Computed values

r2SCAN+rVV10 with HSE06 band edges predicts that substitutional Tl on the Pb site in rocksalt lead sulfide has a (-1/0) charge transition level above the VBM of 0.00 eV and a (-1/0) charge transition level below the CBM of 0.80 eV.
r2SCAN+rVV10 with HSE06 band edges gives a native Cd interstitial in HgCd₂Se₃ (Cc) (remark: further charges may be stable) a (+1/+2) charge transition level above the VBM of 0.91 eV, a (+1/+2) charge transition level below the CBM of 0.02 eV, a (0/+1) charge transition level above the VBM of 0.93 eV and a (0/+1) charge transition level below the CBM of 0.01 eV.
r2SCAN+rVV10 with HSE06 band edges gives substitutional Fe on the In site in ordered In₀.₅Al₀.₅Sb (I4̄2d) a (-1/0) charge transition level above the VBM of 0.51 eV, a (-1/0) charge transition level below the CBM of 0.82 eV, a (-2/-1) charge transition level above the VBM of 1.33 eV and a (-2/-1) charge transition level below the CBM of 0.00 eV.
r2SCAN with HSE06 band edges predicts that La on Ba's site in BaTa2O6 (P-31m) has a (0/+1) charge transition level above the VBM of 4.55 eV and a (0/+1) charge transition level below the CBM of 1.38 eV.
r2SCAN+rVV10 with HSE06 band edges predicts that F on S's site in Rb6InP3S14 (C2/c) (site 8f at 0.07 0.05 0.35) has a (-1/+1) charge transition level above the VBM of 1.97 eV and a (-1/+1) charge transition level below the CBM of 1.09 eV.
DFT-HSE06 predicts that interstitial Au in In₀.₁₄₂₉Ga₀.₁₄₂₉Zn₀.₁₄₂₉O₀.₅₇₁₄ glass (site-averaged) (remark: this method failed its lab check; a learned potential made the glass) has a (+2/+3) charge transition level above the VBM of 1.55 eV, a (+2/+3) charge transition level below the CBM of 1.14 eV, a (+1/+2) charge transition level above the VBM of 1.05 eV, a (+1/+2) charge transition level below the CBM of 1.64 eV, a (+1/+3) charge transition level above the VBM of 1.30 eV and a (+1/+3) charge transition level below the CBM of 1.39 eV.
DFT-HSE06 predicts that substitutional F on the O site in K2NiF4-type Ba₂ZrO₄ (site multiplicity 4, Wyckoff letter e, coordinates 0 0 0.16) (remark: further charges may be stable) has a (0/+1) charge transition level above the VBM of 4.60 eV and a (0/+1) charge transition level below the CBM of 0.00 eV.
r2SCAN with HSE06 band edges predicts that substitutional N on the Te site in SrCuTeF (P4/nmm) has a (-1/0) charge transition level above the VBM of 0.69 eV and a (-1/0) charge transition level below the CBM of 1.85 eV.
r2SCAN with HSE06 band edges gives Cl on O's site in γ-BiB3O6 (P21/c) (site 4e at 0.23 0.58 0.94) (remark: further charges may be stable) a (0/+1) charge transition level above the VBM of 3.88 eV and a (0/+1) charge transition level below the CBM of 1.06 eV.
DD-RSH-CAM gives a native N interstitial in P₄ON₆ (Pnnm) a (0/+1) charge transition level above the VBM of 2.31 eV, a (0/+1) charge transition level below the CBM of 5.42 eV, a (-1/0) charge transition level above the VBM of 4.23 eV and a (-1/0) charge transition level below the CBM of 3.50 eV.
DFT-HSE06 gives the H vacancy in C₂₀H₁₄O₂ (P1̄) (Wyckoff site 2i, x = 0.46, y = 0.85, z = 0.29) a (0/+1) charge transition level above the VBM of 1.01 eV, a (0/+1) charge transition level below the CBM of 2.57 eV, a (-1/0) charge transition level above the VBM of 3.24 eV and a (-1/0) charge transition level below the CBM of 0.34 eV.
r2SCAN with HSE06 band edges predicts that substitutional vanadium on the Si site in SiP₂O₇ (silicon pyrophosphate) (P6₃/m) has a (-3/-2) charge transition level above the VBM of 7.80 eV.
r2SCAN with HSE06 band edges predicts that a native Al interstitial in ScAl₃C₃ (P6₃/mmc) (remark: further charges may be stable) has a (+2/+3) charge transition level above the VBM of 0.73 eV, a (+2/+3) charge transition level below the CBM of 0.02 eV, a (+1/+2) charge transition level above the VBM of 0.74 eV, a (+1/+2) charge transition level below the CBM of 0.01 eV, a (0/+1) charge transition level above the VBM of 0.74 eV and a (0/+1) charge transition level below the CBM of 0.00 eV.
PBE0 gives F on O's site next to Si on Hf's site in HfZrO4 (Pc) (an ordered alloy) (remark: some electrons of F_O–Si_Hf(-2) may be the host's own) a (-2/-1) charge transition level above the VBM of 5.49 eV.
DFT-r2SCAN gives a pair made of substitutional P on the Si site and the Ge vacancy in zincblende Si₀.₅Ge₀.₅ (F4̄3m) (chemically ordered alloy) (remark: P_Si–v_Ge(-1) can rearrange into a lower defect; P_Si–v_Ge(-2) can rearrange into a lower defect) a (-2/-1) charge transition level above the VBM of 0.81 eV.
r2SCAN with HSE06 band edges predicts that a native Ti interstitial in Ti₃O₃N₂ (Cm) has a (+3/+4) charge transition level above the VBM of 2.00 eV, a (+3/+4) charge transition level below the CBM of 0.98 eV, a (+2/+3) charge transition level above the VBM of 2.28 eV and a (+2/+3) charge transition level below the CBM of 0.70 eV.